Computed values

SbS (P-3m1, #164)
functional: HSE06 with spin–orbit coupling
carrier concentration n = p in the undoped material at 300 K: 1.2e+19 per cm³
carrier concentration n = p in the undoped material at 600 K: 3.6e+19 per cm³
carrier concentration n = p in the undoped material at 900 K: 6.2e+19 per cm³

monolayer PdSe₂ stacked on monolayer ZrNI
functional: HSE06 with r2SCAN's spin-orbit shift
theoretical bandgap of ZrNI: 1.17 eV
theoretical bandgap of PdSe₂: 2.25 eV

C₄₀H₂₈O₂P₂ (P-1, #2)
functional: r2SCAN+rVV10
conduction-band effective mass: 8.70 m0

Ag6CrF12 (R-3)
functional: DFT (r2SCAN)
spin polarisation at the Fermi level: 100 %

VNi2Si3 (P-4m2)
functional: DFT (r2SCAN)
remark: without LO-TO splitting
highest-frequency Γ mode without LO–TO splitting: 382 1/cm

clinocervantite (antimony(III,V) oxide), C_O defect, Wyckoff site 8f, x = 0.19, y = 0.45, z = 0.68
functional: r2SCAN with HSE06 band edges
(4+/3+) CTL below the CBM: 3.11 eV
(3+/2+) CTL below the CBM: 3.03 eV
(2+/0) CTL above the VBM: 1.56 eV
(2+/0) CTL below the CBM: 1.95 eV

ZrNbCu₂Si₄ (P4mm, #99)
functional: DFT (r2SCAN)
plasma frequency: 3.02 eV
RMS Fermi velocity: 5.34 ×10⁵ m/s
product of resistivity and mean free path: 30.1 ×10⁻¹⁶ Ω m²
lowest plasma frequency ωp: 1.59 eV
maximum plasma frequency: 3.52 eV
ρ0λ along the best axis: 22.4 ×10⁻¹⁶ Ω m²

La₅Ir₂ (C2/c, #15)
functional: DFT (r2SCAN)
ρλ along the worst axis: 29.0 ×10⁻¹⁶ Ω m²
current spin polarization: 10 %

Ti3SnO8 (Immm)
functional: DFT (r2SCAN)
me*[001]: 0.73 m0
effective mass of electrons along the crystallographic a axis: 0.77 m0
effective electron mass in the b direction: 6.0 m0

SrZr2NbN5 (P63/mmc)
functional: DFT (r2SCAN)
formation energy from the elements: -1.41 eV/atom

Cs₂Cu₂SSe (Amm2, #38)
functional: r2SCAN+D3(BJ)-ATM
minimum optical phonon frequency ω_min at the Γ point (imaginary modes negative): 25.24 1/cm
ε∞ (isotropic average): 4.036
directionally averaged long-wavelength refractive index: 2.009

CsPrMo₂O₈ (Pccm, #49)
functional: DFT (r2SCAN)
nearest-neighbour bond length d(Mo–O): 1.72 Å
nearest-neighbour bond length d(Pr–O): 2.42 Å
nearest-neighbour bond length d(Cs–O): 3.14 Å